First-principles data

With DD-r2SCANH with spin-orbit coupling, we obtain for triclinic LaBN2 in P-1 a smallest vertical gap relative to the band gap E_g, both from DD-r2SCANH of 0.23 eV.
With DD-r2SCANH with spin-orbit coupling, we obtain for tetragonal BaHgSe in P4/nmm a smallest vertical gap relative to the band gap E_g, both from DD-r2SCANH of 1.24 eV.
Calculations on tetragonal ZrOS in P4/nmm with DD-r2SCANH with spin-orbit coupling yield a smallest vertical gap relative to the band gap E_g, both from DD-r2SCANH of 0.00 eV.
With DD-r2SCANH with spin-orbit coupling, we obtain for Ga3AlO6 in P-1 a smallest vertical gap relative to the band gap E_g, both from DD-r2SCANH of 0.02 eV.